DFT results

MoMnC in Fdd2 by DFT (PBEsol) => unit cell volume (Z = 16) 525.6 Å³, volume per atom 10.95 Å³
Ag2Al in Fmmm, orthorhombic by MACE-MPA-0 (machine-learned potential) => conventional cell volume (Z = 4) 201.4 Å³
RuIr in I4_1/amd, tetragonal by DFT (PBEsol) => unit cell volume (8 atoms) 109.6 Å³, volume per atom 13.70 Å³
Zr2MoTc3 in P6_3/mmc, hexagonal by DFT (PBE) => volume of the unit cell 210.0 Å³, number of formula units Z 2
MnFeCo3Ni3 in P4mm, tetragonal by DFT (PBE) => volume of the unit cell 89.70 Å³, number of atoms in the cell 8, volume per atom 11.21 Å³
spinel cobalt chromite in Fd-3m, cubic by MACE-MPA-0 (machine-learned potential) => volume of the unit cell 600.7 Å³, number of atoms in the cell 56
YScSeS in R3m, rhombohedral by r2SCAN meta-GGA => unit cell volume (hexagonal axes, 12 atoms) 251.0 Å³, volume per atom 20.92 Å³
Nb2MoWSe8 in Pmm2, orthorhombic by HSE06+D3(BJ) => unit cell volume 234.8 Å³, number of formula units Z 1
C4H12Br4CuN2 in C2/c, monoclinic by SevenNet-0+D3(BJ) (machine-learned potential) (remark: doubtful: it relaxed to a cell whose proportions differ from the given one's by over 8%) => volume of the conventional unit cell 1107 Å³, number of atoms in the cell 92
Ta6GeBi in F4_132, cubic by r2SCAN meta-GGA => cell volume V (64 atoms) 1160 Å³, volume per atom 18.12 Å³
VReBr6 in P-31m, trigonal by r2SCAN+U => cell volume (8 atoms) 246.6 Å³, volume per atom 30.83 Å³
Sr2NdRuO6 in Pc, monoclinic by r2SCAN meta-GGA => cell volume V (20 atoms) 286.4 Å³
HfTi2Cu2NiAl3 in Amm2, orthorhombic by AM05 => unit cell volume 264.8 Å³, number of atoms in the cell 18
CdSiF6 in R-3 by r2SCAN meta-GGA => cell volume V (hexagonal axes) 295.1 Å³, number of atoms in the cell 24
Y6WO12 in R-3, rhombohedral by DFT (PBEsol) => conventional cell volume (hexagonal axes) 756.8 Å³, number of formula units Z 3, volume per atom 13.28 Å³
TaB (tantalum monoboride) in Cmcm, orthorhombic by DFT (PBEsol) => unit cell volume 88.80 Å³, number of atoms in the cell 8
V5Au in Cmmm by DFT (PBEsol) => unit cell volume 162.4 Å³, number of formula units Z 2
CsRbFCl in P4/mmm, tetragonal by DFT (PBEsol) => unit cell volume (4 atoms) 132.7 Å³
ZnRh2O4 (zinc rhodium oxide) in Fd-3m, cubic by CHGNet 0.3.0 (machine-learned potential) => unit cell volume (Z = 8) 647.8 Å³
Y2NAs in P3m1, trigonal by DFT (PBEsol) => conventional cell volume 96.02 Å³, number of formula units Z 1, volume per atom 24.01 Å³
Ag2GaAlO4 in P-3m1 by HSE06 hybrid DFT => volume of the unit cell 92.24 Å³, number of formula units Z 1
AlCrF6 in R-3, rhombohedral by r2SCAN+U => cell volume (hexagonal axes, 24 atoms) 268.8 Å³
FePtP6 in C2/m, monoclinic by BEEF-vdW => unit cell volume (32 atoms) 503.7 Å³, volume per atom 15.74 Å³
InAlPSb in Pmm2, orthorhombic by r2SCAN meta-GGA => unit cell volume 109.0 Å³, number of formula units Z 1